{"formula": "Gd2RhAl3", "sg": "#194", "xc": "DFT-r2SCAN", "electron occupation of the 3p subshell per aluminum atom": 2.2, "occupied Al 3p band center relative to the Fermi level [eV]": -2.91}
{"formula": "CePdI6", "sg": "#162", "xc": "r2SCAN+rVV10", "electron occupation of the 5d subshell per cerium atom": 2.2, "electron occupation of the 4f subshell per cerium atom": 1.1, "normalized first moment of the occupied Ce 4f projected density of states about the VBM [eV]": -0.95, "electron occupation of the 4d subshell per palladium atom": 9.0, "normalized first moment of the occupied Pd 4d projected density of states about the VBM [eV]": -2.83, "electron occupation of the 5p subshell per iodine atom": 5.1}
{"formula": "β-Tl2UO2(TeO3)2", "xc": "r2SCAN+rVV10", "electron occupation of the 6s subshell per thallium atom": 1.8, "normalized first moment of the occupied Tl 6s projected density of states about the VBM [eV]": -2.68, "electron occupation of the 6p subshell per thallium atom": 0.6, "normalized first moment of the occupied Tl 6p projected density of states about the VBM [eV]": -2.89, "electron occupation of the 6d subshell per uranium atom": 1.8, "normalized first moment of the occupied U 6d projected density of states about the VBM [eV]": -3.93}
{"formula": "Ba3Sc2PuO9", "sg": "#164", "xc": "r2SCAN+U", "electron occupation of the 5p subshell per barium atom": 5.9, "normalized first moment of the occupied Ba 5p projected density of states about the VBM [eV]": -11.29, "electron occupation of the 3d subshell per scandium atom": 1.3, "normalized first moment of the occupied Sc 3d projected density of states about the VBM [eV]": -2.66, "electron occupation of the 6d subshell per plutonium atom": 1.7, "normalized first moment of the occupied Pu 6d projected density of states about the VBM [eV]": -3.77}
{"formula": "BaIr2Al2", "sg": "P4/nmm", "xc": "DFT-r2SCAN", "electron occupation of the 5p subshell per barium atom": 5.9, "occupied Ba 5p band center relative to the Fermi level [eV]": -12.98, "electron occupation of the 5d subshell per iridium atom": 8.4, "occupied Ir 5d band center relative to the Fermi level [eV]": -2.48, "electron occupation of the 3p subshell per aluminum atom": 2.1, "occupied Al 3p band center relative to the Fermi level [eV]": -3.41}
{"formula": "YNi4Al", "sg": "F-43m", "xc": "DFT-r2SCAN", "electron occupation of the 4d subshell per yttrium atom": 2.6, "occupied Y 4d band center relative to the Fermi level [eV]": -3.01, "electron occupation of the 3d subshell per nickel atom": 8.9, "occupied Ni 3d band center relative to the Fermi level [eV]": -1.96, "electron occupation of the 3p subshell per aluminum atom": 2.3, "occupied Al 3p band center relative to the Fermi level [eV]": -3.61}
{"formula": "Cs3US4", "sg": "#65", "xc": "r2SCAN+rVV10", "electron occupation of the 5p subshell per cesium atom": 6.0, "normalized first moment of the occupied Cs 5p projected density of states about the VBM [eV]": -8.24, "electron occupation of the 6d subshell per uranium atom": 2.6, "electron occupation of the 5f subshell per uranium atom": 2.8, "normalized first moment of the occupied U 5f projected density of states about the VBM [eV]": -0.73, "electron occupation of the 3p subshell per sulfur atom": 4.8}
{"formula": "CuScSnTeSe2", "sg": "Cmcm", "xc": "DFT-r2SCAN", "electron occupation of the 3d subshell per copper atom": 9.7, "normalized first moment of the occupied Cu 3d projected density of states about the VBM [eV]": -2.93, "electron occupation of the 3d subshell per scandium atom": 1.7, "normalized first moment of the occupied Sc 3d projected density of states about the VBM [eV]": -3.05, "electron occupation of the 5s subshell per tin atom": 1.9, "normalized first moment of the occupied Sn 5s projected density of states about the VBM [eV]": -6.56}